First-principles data

Ga2PAs [R-3m] by DFT (PBEsol) => unit cell volume (hexagonal axes) 210.7 Å³, number of atoms in the cell 12
Sn4As3S [Cmmm] by DFT (PBEsol) => unit cell volume (Z = 2) 372.8 Å³
Pr2Ti2O5S2 [I4/mmm] by r2SCAN meta-GGA => unit cell volume (22 atoms) 346.6 Å³
Mg2NbN3 [C2/c] by HSE06 hybrid DFT => unit cell volume (Z = 4) 292.2 Å³
TlPbBi [P-6m2] by r2SCAN meta-GGA => unit cell volume (Z = 1) 95.70 Å³
Ba2Bi2S5 [C2/m] by DFT (PBEsol) => unit cell volume (18 atoms) 528.5 Å³, volume per atom 29.36 Å³
Cs3Au3P2 [R-3m] by r2SCAN+rVV10 => unit cell volume (hexagonal axes, 24 atoms) 749.0 Å³
CsO [Cmce] by PET-MAD-S 1.6 (machine-learned potential) => unit cell volume (16 atoms) 419.3 Å³